DFT-r2SCAN gives BaHfSnTe5 [Pmc2_1] a volume of 36.5 Å³ per atom. rev-vdW-DF2 predicts that NbMo3Se6Te2 [P3m1] ((0001) in-plane biaxial strain of +1.6%, no out-of-plane cell relaxation) (remark: doubtful: the average over energy may be far from the value at the Fermi level itself, and can even change the other way) has a density of states within about 0.4 eV of the Fermi energy of 0.261 states/eV per atom. DFT-r2SCAN gives Fe6NiGaN2 [Fm-3m] a DOS at the Fermi level of 0.92 per eV per atom. DFT-HSE06 predicts that RbTlBiBr6 [P312] has a size of the largest magnetic moment inside any thallium atomic sphere of 0.29 μ_B. r2SCAN+rVV10 gives Y6As5 [C2/m] (remark: metallic, and in good metals electrons carry most of the heat) a ratio of bulk to shear moduli (K/G) of 1.47, a speed of longitudinal sound waves of 5.14 km s⁻¹, a shear sound velocity of 3.07 km s⁻¹, a Debye velocity of 3.40 km s⁻¹, a Debye temperature θ_D of 341 K and a κ_min of 0.71 W m-1 K-1. DFT-HSE06 predicts that TlAs4O6I [P6/mmm] has a calculated smallest direct band-gap energy E_g,dir of 4.25 eV, a calculated band gap including spin-orbit coupling of 3.56 eV and a calculated E_g^dir (with SOC) of 4.15 eV. DFT-r2SCAN predicts that Y6CrSi2S14 [P1] has an electric field gradient V_zz at Cr of -6.16 ×10²¹ V/m², an electric field gradient asymmetry η at the chromium nucleus of 0.16, a size of the Cr NMR quadrupolar coupling C_Q of 22.3 MHz and a highest Cr NQR frequency of 11.2 MHz. r2SCAN+rVV10 with HSE06 band edges gives Te_I in rhombohedral BiI3 (μ_i fixed by the host's decomposition phases) a defect formation energy E^f for a mid-gap Fermi level of 0.77 eV. DFT-r2SCAN predicts that Na3WH8 [I-42m] has a magnetic moment per atom of 0.00 μ_B/atom. DFT-r2SCAN predicts that Zr2Co5ZnB2 [P4/mbm] has a size of the Zn NMR quadrupolar coupling C_Q of 5.60 MHz, a highest Zn NQR frequency of 1.68 MHz, an electric field gradient V_zz at B of -0.17 ×10²¹ V/m², an electric field gradient asymmetry η at the boron nucleus of 0.90, a size of the B NMR quadrupolar coupling C_Q of 0.163 MHz and a highest B NQR frequency of 0.092 MHz. DFT-r2SCAN gives ErFe4Al8 [I4/mmm] an interband part of Im ε(ω) at a photon energy of 0.5 eV of 56, an interband part of Im ε(ω) at a photon energy of 0.75 eV of 37, an interband part of Im ε(ω) at a photon energy of 1 eV of 31, an interband part of Im ε(ω) at a photon energy of 1.25 eV of 29, an interband part of Im ε(ω) at a photon energy of 1.5 eV of 22 and an interband part of Im ε(ω) at a photon energy of 2 eV of 17. DFT-r2SCAN predicts that SrIr [P6_3/mmc] has an interband part of Im ε(ω) at a photon energy of 3 eV of 4.8 and an interband part of Im ε(ω) at a photon energy of 5 eV of 6.7. DFT-HSE06 predicts that NbNi2Te2Se [P2_1/m] has a calculated band-gap energy of 0.00 eV. DFT-r2SCAN gives Y4InN2S [P-6m2] a size of the N NMR quadrupolar coupling C_Q of 0.093 MHz, a highest N NQR frequency of 0.070 MHz, an electric field gradient V_zz at S of 2.82 ×10²¹ V/m², an electric field gradient asymmetry η at the sulfur nucleus of 0.00, a size of the S NMR quadrupolar coupling C_Q of 4.73 MHz and a highest S NQR frequency of 2.36 MHz. r2SCAN+rVV10 gives cubic BaS(100) on a hexagonal MoTe2(0001) substrate an ideal work of separation of 0.37 J/m², a shortest distance across the interface of 3.78 Å and an interface dipole potential step ΔV of -0.38 eV. DFT-r2SCAN gives Li2US3 [C2/m] a magnetisation μ_0M of 0.19 T and a DOS spin polarization at E_F of 100 %.